Simulation summary

r2SCAN gives Ca3GeS2Se2 (Cm, #8) a unit cell volume of 394.7 Å³ and a number of formula units Z of 2. SevenNet-l3i5 (machine-learned potential) predicts that HgMgSeTe (Cm, #8) has a unit cell volume of 518.3 Å³ and a number of formula units Z of 4. r2SCAN+D3(BJ) predicts that K2O6TeZr (Fm-3m, #225) has a volume of the unit cell (Z = 4) of 515.3 Å³. PBE predicts that LiAs (P4/mmm) has a conventional cell volume of 32.62 Å³ and a number of formula units Z of 1. rev-vdW-DF2 gives Re2SSeTe2 (P3m1, #156) a unit cell volume of 131.1 Å³, a number of atoms in the cell of 6 and a volume per atom of 21.85 Å³. r2SCAN predicts that BC3Hf4 (Pm-3m, #221) has a unit cell volume of 102.2 Å³ and a number of atoms in the cell of 8. r2SCAN predicts that Mg4Ag5Cd (P4/mmm) has a unit-cell volume of 181.5 Å³ and a number of atoms in the cell of 10. PBEsol predicts that NbNi2 (I4/mmm) has a unit cell volume (6 atoms) of 76.75 Å³ and a volume per atom of 12.79 Å³. r2SCAN predicts that CaGa2Ni3 (P63/mmc, #194) has a cell volume (12 atoms) of 184.8 Å³. PBEsol gives As2Cs3Li3 (R-3m, #166) a unit cell volume (hexagonal axes) of 786.3 Å³, a number of formula units Z of 3 and a volume per atom of 32.76 Å³. HSE06 gives NaSSeY (R3m, #160) a volume of the conventional unit cell (hexagonal axes, 12 atoms) of 288.7 Å³. r2SCAN predicts that TaMoCrC (P4/nmm) has a unit cell volume of 104.8 Å³ and a number of formula units Z of 2. LDA gives GeBi3SbS7 (P3m1) a cell volume V of 276.8 Å³ and a number of formula units Z of 1. PBEsol predicts that AlGaNP (Pmc21, #26) has a unit-cell volume of 120.3 Å³ and a number of atoms in the cell of 8. MACE-MPA-0 (machine-learned potential) predicts that Ru2CoNiAl4 (P4mm) has a volume of the unit cell (Z = 1) of 102.0 Å³ and a volume per atom of 12.75 Å³. PET-OMAD-S (machine-learned potential) gives Ba2Ag2CS (P-6m2) a cell volume V (6 atoms) of 138.3 Å³.